Computed values

| Crystal | Symmetry | Case | Functional | Remark | Result | measured |
|---|---|---|---|---|---|---|
| ordered SnS<sub>0.2</sub>Te<sub>0.8</sub> | #166 | - | DFT-r2SCAN | - | formation energy from the elements -0.28 eV atom⁻¹ | - |
| Fe3Ga2Si3 | P-1 | - | DFT-r2SCAN | - | V/N 12.2 Å³/atom | - |
| YHgIn | #189 | (10-11)-oriented surface | DFT-r2SCAN | - | electron work function 3.87 eV | - |
| PbSe | Cmcm | - | DFT-r2SCAN | - | r2SCAN electronic dielectric constant 15.14 | PbSe (Fm-3m): electronic permittivity = 22.9 (298 K) |
| BaIrRhP<sub>2</sub> | #119 | (100)-oriented surface, 5.9 Å slab | BLYP | doubtful: the cells may differ in a second way, such as a distortion that only some of them made, so their differences needn't come from the stated change | electron work function 3.73 eV | - |
| ordered Mg<sub>0.8</sub>Cd<sub>0.2</sub>S | #156 | - | DFT-r2SCAN | - | largest longitudinal piezoelectric stress constant 0.59 C m⁻²; largest longitudinal piezoelectric charge coefficient 11.8 pC/N; maximum piezoelectric strain constant in shear 15.8 pC/N; hydrostatic charge coefficient d<sub>h</sub> (absolute value) 0.8 pC/N; maximum g<sub>33</sub> over all directions 162 mV m/N; largest squared thickness coupling factor 5.7 % | - |
| Zr<sub>4</sub>CS<sub>5</sub> | #12 | - | DFT-r2SCAN | - | energy width ΔE of the hyperbolic window 0.43 eV; average interband contribution to Im(ε) in the 800–2500 nm range 1.3 | - |
| TlNdSe<sub>2</sub> | #166 | - | r2SCAN+rVV10 | 4f levels left out | E_above_hull 0.0 meV/atom; D<sub>calc</sub> 6.92 g/cm3; ΔE<sub>f</sub> with SOC -1.551 eV atom⁻¹ | - |